Calculated properties

SrLa$_{7}$ (space group Immm) was studied in r2SCAN meta-GGA, where its net magnetic moment μ equals 0.00 μ_B/atom.
LaMgNiFeO$_{6}$ (space group Pc) was studied in r²SCAN+U, where its net magnetic moment μ equals 0.50 μ_B/atom.